First-principles data

GGA-PBEsol predicts that Y3Tl3ZrTe8 (R-3m) has a lowest optical phonon at the zone centre (negative if imaginary) of 26.81 cm⁻¹.
PET-OMat-S (machine-learned potential) predicts that Pd1 Sn1 (P6_3/mmc) has a lowest optical phonon at the zone centre (negative if imaginary) of 104.0 cm⁻¹.
LDA predicts that Cl3 Ge1 H4 N1 (R3) has a lowest optical phonon at the zone centre (negative if imaginary) of 59.64 cm⁻¹.
PET-OMAD-S (machine-learned potential) gives Br2 Hf2 Hg1 I2 (C2/m) (using the Ti2HgI2Br2 cell parameters) a lowest optical phonon at the zone centre (negative if imaginary) of 18.90 cm⁻¹.
HISS gives T′-La2CuO4 a lowest optical phonon at the zone centre (negative if imaginary) of 129.8 cm⁻¹.
PET-OMAD-S (machine-learned potential) gives Cd2 Mg1 S2 Te1 (P3m1) (at a pressure of 3 GPa) a lowest optical phonon at the zone centre (negative if imaginary) of 29.53 cm⁻¹.
GGA-PBEsol gives S2 Sc2 Te1 (Immm) a lowest optical phonon at the zone centre (negative if imaginary) of 48.80 cm⁻¹.
GGA-PBEsol predicts that Ga2Al5As5Bi2 (R3m) has a lowest optical phonon at the zone centre (negative if imaginary) of 23.55 cm⁻¹.
GGA-PBEsol gives Hf2 Ru1 Ta1 (P4/mmm) a lowest optical phonon at the zone centre (negative if imaginary) of 100.2 cm⁻¹.
GGA-PBEsol predicts that As4 Be1 Cd1 Ge2 (I-42m) has a lowest optical phonon at the zone centre (negative if imaginary) of 60.51 cm⁻¹.
r²SCAN predicts that Ga1 Mg1 Ru1 (Pmmm) has a lowest optical phonon at the zone centre (negative if imaginary) of 147.5 cm⁻¹.
GGA-PBEsol gives Na1 O2 Sc1 (R-3m) (at a pressure of 12 GPa) a lowest optical phonon at the zone centre (negative if imaginary) of -387.1 cm⁻¹.
PET-OMat-S (machine-learned potential) gives chalcopyrite CuInSe2 (I-42d) a lowest optical phonon at the zone centre (negative if imaginary) of 54.15 cm⁻¹.
GGA-PBEsol gives Hf1 Pt3 Sn3 Zr2 (Amm2) a lowest optical phonon at the zone centre (negative if imaginary) of -61.48 cm⁻¹.
r²SCAN predicts that D022 VNi3 (biaxially strained by -1.5% in the (001) plane) has a lowest optical phonon at the zone centre (negative if imaginary) of 215.0 cm⁻¹.
r²SCAN gives Cu1 Hf2 Ir1 (Fm-3m) a lowest optical phonon at the zone centre (negative if imaginary) of 68.23 cm⁻¹.